Computed values

Formula, Symmetry, System, Theory, High-frequency dielectric constant with the band gap corrected to the HSE06 value, Static dielectric constant with the band gap corrected to the HSE06 value
zinc-blende MgSe, F-43m, -, "PBEsol, with the gap widened to HSE06's", 4.2, 6.5
Cu2InBS4, I-4, -, "PBEsol, with the gap widened to HSE06's", 7.1, 9.8
α-V2O5, Pmmn, carriers: holes, "PBEsol, with the gap widened to HSE06's", 4.6, 17.7